Simulation summary

Q: What does r²SCAN+rVV10 give for Cs<sub>2</sub>MgBr<sub>4</sub> in No. 139?
A: The total magnetic moment per formula unit is 0.00 μB.

Q: What does r²SCAN give for ScTiTaO<sub>6</sub> in No. 12?
A: The total magnetic moment per formula unit is 0.00 μB.

Task: estimate the r²SCAN+rVV10 result for RbLiCl2 in I-42d.
Answer: total magnetic moment per formula unit 0.00 μB

Task: estimate the PBE+U result for Sr2LuV2O7 in I4mm.
Answer: total magnetic moment per formula unit 0.00 μB

Task: estimate the r²SCAN+rVV10 result for lithium amide in No. 13.
Answer: total magnetic moment per formula unit 0.00 μB

Q: What does r²SCAN+rVV10 give for Ra<sub>2</sub>RuBr<sub>6</sub> in No. 225?
A: The total magnetic moment per formula unit is 0.00 μB.

Q: What does r²SCAN give for Ti<sub>2</sub>BC in No. 63?
A: The total magnetic moment per formula unit is 0.00 μB.

Task: estimate the r²SCAN result for Sr<sub>2</sub>La<sub>3</sub>Ti<sub>2</sub>V<sub>2</sub>N<sub>10</sub> in No. 139.
Answer: total magnetic moment per formula unit 0.00 μB

Task: estimate the PBE+U result for Tl5VO4 in Pmn21.
Answer: total magnetic moment per formula unit 0.00 μB

Q: What does r²SCAN give for Ti2BeB4 in Immm?
A: The total magnetic moment per formula unit is 0.00 μB.

Q: What does r²SCAN+U give for CaMnSnO4 in Pnma?
A: The total magnetic moment per formula unit is 0.00 μB.

Task: estimate the r²SCAN+U+rVV10 result for Mg<sub>2</sub>NiReO<sub>6</sub> in No. 146.
Answer: total magnetic moment per formula unit 0.00 μB